crystal  symmetry  theory  electron complexity factor (G0W0)  minimum eigenvalue of the G0W0 electron effective mass tensor [m₀]  G₀W₀ conduction-band effective mass in the heavy-mass direction [m₀]  assured Fermi surface complexity factor for electrons from G0W0  assured conduction-band density of states effective mass in the G0W0 approximation [m₀]
Ca4Nb2O9  P21/c  G₀W₀@r2SCAN  0.8  1.07  2.00  0.8  1.31